| Compound | Symmetry | Theory | Result |
|---|---|---|---|
| Y10Si17 | Imm2, No. 44 | r²SCAN | states at the Fermi level per eV per atom of its element (Y 4d) 0.31; states at the Fermi level per eV per atom of its element (Si 3p) 0.10 |
| Li2MnSiO4 (lithium manganese silicate) | Pmn21, No. 31 | r2SCAN+U | rms displacement at 298 K (Li, a) 0.102 Å; rms displacement at 298 K (Li, b) 0.099 Å; rms displacement at 298 K (Li, c) 0.105 Å; rms displacement at 298 K (Mn, a) 0.077 Å; rms displacement at 298 K (Mn, b) 0.094 Å; rms displacement at 298 K (Mn, c) 0.092 Å |